Calculated properties

[HSE06+SOC] LaAs2P (Pm): Seebeck coefficient S (undoped, DOS scattering, 300 K) = 22 uV/K, Seebeck coefficient S (undoped, DOS scattering, 600 K) = -26 uV/K, Seebeck coefficient S (undoped, DOS scattering, 900 K) = -55 uV/K
[DFT (r2SCAN)] (101̄1) intermetallic Mg₃Au surface (No. 165), top layer Au, then Mg: work function Φ = 3.70 eV
[DFT-PBEsol] Ca₂Fe₂OS₂F₂ (No. 139): lowest zone-center optical phonon frequency (negative if imaginary) = 91.43 cm-1
[DFT (r2SCAN)] TaSe₄ (tantalum selenide) (No. 124): wavenumber shift per unit pressure of the highest-lying mode = 3.0 cm-1/GPa, Grueneisen coefficient of the highest-lying vibrational mode = 0.75, minimum phonon Gruneisen parameter with a low-frequency cutoff of 50 cm-1 = 0.3, bulk modulus (K) = 56 GPa
[DFT (r2SCAN)] MgGaH₅ (magnesium gallium hydride) (No. 62): magnetic moment = 0.00 μB/atom
[DFT-PBEsol] intermetallic Mg₂Pd₅Ag₃Au₂ (No. 8), under an applied pressure of 5 GPa: electronic density of states near the Fermi level (within about 0.4 eV) = 0.366 states/eV per atom
[DFT (r2SCAN)] intermetallic Ba₂CuAu₄Ga₃ (No. 115): Ba 5d partial density of states at the Fermi level per eV per Ba atom = 0.62, Cu 3d partial density of states at the Fermi level per eV per Cu atom = 0.095, Au 5d partial density of states at the Fermi level per eV per Au atom = 0.10, Ga 4s partial density of states at the Fermi level per eV per Ga atom = 0.057, Ga 4p partial density of states at the Fermi level per eV per Ga atom = 0.88
[r2SCAN+U] V₃MoO₆ (vanadium molybdenum oxide) (No. 33): V/N = 11.2 Å³ per atom
[r2SCAN+SOC] tin triphosphide (No. 166), CB electrons (remark: The undoped crystal's own electrons and holes change the coefficient by 10 μV/K or more up to 10²¹ per cm³ at 300 K, up to 10²¹ at 600 K and up to 10²¹ at 900 K, and the second set's often at heavier doping and lower temperature too. Those values, of which some even have their sign reversed, hang on the overlap, and on giving electrons and holes the same relaxation time. r2SCAN can close a real gap. HSE06 gives these bands no gap): S (600 K, doping 1e+18 cm⁻³) = 6 uV/K, S (600 K, doping 1e+19 cm⁻³) = 6 uV/K, S (600 K, doping 1e+20 cm⁻³) = 6 uV/K, S (600 K, doping 1e+21 cm⁻³) = 8 uV/K
[DFT (r2SCAN)] intermetallic IrZn₆ (No. 225): reflectance at a wavelength of 450 nm = 45 %, reflectance at a wavelength of 550 nm = 43 %, reflectance at a wavelength of 633 nm = 39 %, reflectance at a wavelength of 650 nm = 37 %
[r2SCAN+DMFT at 600 K with a fixed double counting] Fe13Ga3 (Amm2): relative change in ρ at one-tenth of the assumed scattering rate = 4 %, DMFT power factor in the paramagnetic state at 600 K = 0.1 μW/(cm K²), electronic thermal conductivity at 600 K from DMFT = 11.2 W/m-K
[DFT (r2SCAN)] intermetallic Y₂Co₃Ru (No. 194): 4d orbital population per Y atom (occupied states) = 2.3, barycentre of the filled part of the Y 4d band referenced to the Fermi energy = -2.36 eV, 3d orbital population per Co atom (occupied states) = 7.7, barycentre of the filled part of the Co 3d band referenced to the Fermi energy = -2.39 eV, 4d orbital population per Ru atom (occupied states) = 7.5, barycentre of the filled part of the Ru 4d band referenced to the Fermi energy = -2.14 eV
[DFT (r2SCAN)] Sr₂Pd₆Sb (strontium palladium antimonide) (No. 12): 4d orbital population per Pd atom (occupied states) = 9.5, barycentre of the filled part of the Pd 4d band referenced to the Fermi energy = -2.71 eV, 5s orbital population per Sb atom (occupied states) = 1.6, barycentre of the filled part of the Sb 5s band referenced to the Fermi energy = -10.31 eV, 5p orbital population per Sb atom (occupied states) = 3.5, barycentre of the filled part of the Sb 5p band referenced to the Fermi energy = -4.07 eV
[r2SCAN+rVV10 shifted to the HSE06 gap] Rb2CaBe2Se4 (C2/m): 589 nm index of refraction with vibration direction nearly normal to (001) = 2.19, refractive index at 589 nm in a direction 6° from the a axis = 2.23, real part of the refractive index for E ∥ b at 589 nm = 2.23
[dielectric-dependent PBE0] a-Hf₀.₇La₀.₃O₁.₅₉N₀.₁₈ in contact with GaN (remark: a learned potential made the glass): calculated dielectric film band gap (Eg) = 5.094 eV
[r2SCAN shifted to the HSE06 gap] Rb₃PbHg₂F₉ (rubidium lead mercury fluoride) (No. 164): direct-transition absorption onset at α = 1 × 10⁴ cm⁻¹ = 3.95 eV, calculated absorption onset energy minus bandgap = 1.37 eV, direct-transition absorption onset at α = 10 × 10⁴ cm⁻¹ = 4.00 eV, direct absorption coefficient at 589 nm = 0.00 per μm, ideal solar conversion efficiency of a 0.5 micron thick PV cell without phonon-assisted absorption = 0.0 %
[AM05] intermetallic Pt₂PdNi₅ (No. 160), Co_Ni center (site 4 of 5), Co doping level: 20%: electronic density of states near the Fermi level (within about 0.4 eV) = 1.378 states/eV per atom, spin polarization around the Fermi energy = -59.72 %, net μ_spin per cell = 5.242 μB, maximum local spin moment = 1.839 μB
[r2SCAN+rVV10] Nb₂NiS₅ (niobium nickel sulfide) (No. 63): color coordinate L* = 70, CIE a* = 4, CIELAB b* = 2, CIELAB chroma C* = 4
[DFT (r2SCAN)] Ca3YSn12 (P4/mmm): density of states at the Fermi energy = 0.37 per eV per atom
[r2SCAN shifted to the HSE06 gap] KZnScS₃ (potassium zinc scandium sulfide) (No. 63): direct-transition absorption onset at α = 1 × 10⁴ cm⁻¹ = 3.26 eV, calculated absorption onset energy minus bandgap = 0.09 eV, direct-transition absorption onset at α = 10 × 10⁴ cm⁻¹ = 3.71 eV, direct absorption coefficient at 589 nm = 0.00 per μm, ideal solar conversion efficiency of a 0.5 micron thick PV cell without phonon-assisted absorption = 2.4 %
[DFT (r2SCAN)] intermetallic Pd₂Pt₂Cu₅ (No. 2): ε2^inter(0.5 eV) = 75, ε2^inter(0.75 eV) = 48, ε2^inter(1 eV) = 43, ε2^inter(1.25 eV) = 37, ε2^inter(1.5 eV) = 31, ε2^inter(2 eV) = 20
[DFT (r2SCAN)] In3Al2N2As3 (R3m), +2.4% biaxial strain in the (0001) plane: ε⊥ (normal to the (0001) plane) = -1.382 %
[r2SCAN+U shifted to the HSE06 gap] Cs₃FeO₃ (cesium iron oxide) (No. 14): index of refraction at 589 nm for light polarized 34° from the c-axis = 1.85, real part of the refractive index for E ∥ b at 589 nm = 1.91, refractive index at 589 nm in a direction 50° from the a axis = 1.93
[r2SCAN+rVV10] ZnSnF₆(011̄2) covered by TlF(100): ideal work of separation = 0.24 J/m², shortest interfacial contact distance = 2.90 Å, interface dipole = -0.27 eV
[r2SCAN+rVV10] Cs₃HI₂ (No. 164): energy above the convex hull = 58 meV/atom, E_coh per atom = 2.51 eV per atom, ρ_calc = 3.82 g/cm3, ΔEf with SOC = -1.235 eV per atom
[DFT (r2SCAN)] Mg₄IrPdSi₂ (magnesium iridium palladium silicide) (No. 187): ∂Pa/∂T at constant strain at 300 K = 3.8 MPa/K, temperature derivative of thermal pressure in the b direction at 300 K = 3.8 MPa/K, compressive thermal stress along c per unit temperature rise in a fixed cell at 300 K = 2.9 MPa/K
[r2SCAN+rVV10] La4Te3S (Cmmm): volume-normalized absorption cross section of a small nanosphere in water (400–700 nm) = 19 μm²/μm³, volume-normalized absorption cross section of a small nanosphere in water (700–1350 nm) = 18 μm²/μm³
[r2SCAN+U] Ba₃Cr₂NpO₉ (barium chromium neptunium oxide) (No. 164): unsigned on-site spin magnetic moment (Cr, w/ SOC) = 2.39 μB, unsigned on-site spin magnetic moment (Np, w/ SOC) = 0.91 μB
[DFT (r2SCAN)] SrPdCuGe₂ (strontium palladium copper germanide) (No. 119), under an applied pressure of 4 GPa: lowest zone-center optical phonon frequency (negative if imaginary) = 51.62 cm-1
[DFT-PBEsol] AgAuCuSn (P21/m), (100) surface, 10.2 Å film: surface formation energy = 0.72 J/m²
[DFT (r2SCAN)] Ba2Pt4Ga3Sn (P-4m2): Ba 5d partial density of states at the Fermi level per eV per Ba atom = 0.47, Pt 5d partial density of states at the Fermi level per eV per Pt atom = 0.32, Ga 4s partial density of states at the Fermi level per eV per Ga atom = 0.085, Ga 4p partial density of states at the Fermi level per eV per Ga atom = 0.46, Sn 5s partial density of states at the Fermi level per eV per Sn atom = 0.033, Sn 5p partial density of states at the Fermi level per eV per Sn atom = 0.73
[DFT (r2SCAN)] Ruddlesden–Popper Nd₂Ti₂O₅S₂, calculated at 300 K: cubic anharmonicity of the forces at classical thermal amplitudes as a percentage of the harmonic term = 15, 100 × τ_4ph⁻¹/τ_total⁻¹ for heat-carrying modes = 10, Wigner coherence term as a percentage of total κL = 9